Calculated properties

Ag1 Ga1 Zn2 in R3m, no. 160, (11-20) slab, 8.7 Å film by DFT-PBEsol (remark: doubtful) -> average DOS within approximately ±0.2 eV of the Fermi level 0.319 states/eV per atom
Mn6 O1 in P-31m, no. 162, -1.5% uniaxial strain along [11-20] by vdW-DF3-opt1 -> average DOS within approximately ±0.2 eV of the Fermi level 1.132 states/eV per atom
Nb4N5 in I4/m, +1.6% biaxial strain in the (001) plane, other dimensions held by DFT-HSE06 -> average DOS within approximately ±0.2 eV of the Fermi level 0.172 states/eV per atom, strain energy E_s 11.75 meV atom⁻¹, mean in-plane stress σ_∥ (positive = tensile) 10.17 GPa
N2 Se1 Ti2 in P-3m1, no. 164 by TASK -> average DOS within approximately ±0.2 eV of the Fermi level 0.090 states/eV per atom